Calculated properties

We ran r2SCAN on B2CN (Amm2, #38) and found that its spin polarisation of the current, negative for the minority spin is 0.00 %, its lowest plasma frequency of any direction is 1.34 eV, its highest plasma frequency of any direction is 7.48 eV, its resistivity times mean free path is 12.5 10⁻¹⁶ Ω m², its resistivity times mean free path, along the best axis is 5.6 10⁻¹⁶ Ω m² and its resistivity times mean free path, along the worst axis is 114.0 10⁻¹⁶ Ω m².

We ran r2SCAN on Cu4Se3 (R-3m) and found that its spin polarisation of the current, negative for the minority spin is 0.00 %, its lowest plasma frequency of any direction is 1.83 eV, its highest plasma frequency of any direction is 3.76 eV, its resistivity times mean free path is 16.4 10⁻¹⁶ Ω m², its resistivity times mean free path, along the best axis is 12.6 10⁻¹⁶ Ω m² and its resistivity times mean free path, along the worst axis is 41.5 10⁻¹⁶ Ω m².

When TiCuAu3 (Cm, #8) is calculated with r2SCAN, the spin polarisation of the current, negative for the minority spin is 0.00 %, the lowest plasma frequency of any direction is 2.15 eV, the highest plasma frequency of any direction is 3.34 eV, the resistivity times mean free path is 26.0 10⁻¹⁶ Ω m², the resistivity times mean free path, along the best axis is 16.2 10⁻¹⁶ Ω m² and the resistivity times mean free path, along the worst axis is 43.5 10⁻¹⁶ Ω m².

We ran r2SCAN on Sr3Au (Cmcm) and found that its spin polarisation of the current, negative for the minority spin is 0.00 %, its lowest plasma frequency of any direction is 2.48 eV, its highest plasma frequency of any direction is 3.28 eV, its resistivity times mean free path is 22.5 10⁻¹⁶ Ω m², its resistivity times mean free path, along the best axis is 18.9 10⁻¹⁶ Ω m² and its resistivity times mean free path, along the worst axis is 32.3 10⁻¹⁶ Ω m².